DFT results

Q: What does SevenNet-0 (machine-learned potential) give for Rh5Co in P4/mmm?
A: The unit cell volume (Z = 1) is 82.15 Å³ and the volume per atom is 13.69 Å³.

Q: What does DFT (PBEsol) give for corundum-type indium oxide in R-3c?
A: The unit cell volume (hexagonal axes) is 383.7 Å³, the number of atoms in the cell is 30 and the volume per atom is 12.79 Å³.

Task: estimate the r2SCAN+rVV10 result for KBa3Bi4O12 in P-42m.
Answer: unit cell volume 318.6 Å³ and number of formula units Z 1

Task: estimate the TPSS result for Hf2N2S in P-3m1.
Answer: unit cell volume 71.31 Å³, number of formula units Z 1 and volume per atom 14.26 Å³

Task: estimate the DFT (PBEsol) result for CaPN in P2_1/m.
Answer: unit cell volume 97.56 Å³, number of formula units Z 2 and volume per atom 16.26 Å³

Q: What does r2SCAN meta-GGA give for Heusler Co2FeGe in Fm-3m?
A: The unit cell volume is 186.2 Å³, the number of atoms in the cell is 16 and the volume per atom is 11.64 Å³.

Task: estimate the r2SCAN+rVV10 result for triclinic CaGe2O5.
Answer: unit cell volume (Z = 2) 179.7 Å³

Task: estimate the r2SCAN meta-GGA result for Cu2ZrGeO6 in P-1.
Answer: unit cell volume 855.2 Å³, number of atoms in the cell 80 and volume per atom 10.69 Å³

Q: What does r2SCAN meta-GGA give for In2Al5As5Bi2 in R3m?
A: The unit cell volume (hexagonal axes) is 1130 Å³ and the number of formula units Z is 3.

Q: What does r2SCAN+rVV10 give for Nb18Sb11Te31 in P3m1?
A: The unit cell volume (Z = 1) is 1438 Å³ and the volume per atom is 23.96 Å³.

Q: What does DFT (PBE) give for Na2H(OH) in Pma2?
A: The unit cell volume is 144.2 Å³, the number of atoms in the cell is 10 and the volume per atom is 14.42 Å³.

Q: What does DFT (PBEsol) give for Zn2C in Fm-3m?
A: The unit cell volume (12 atoms) is 134.8 Å³ and the volume per atom is 11.24 Å³.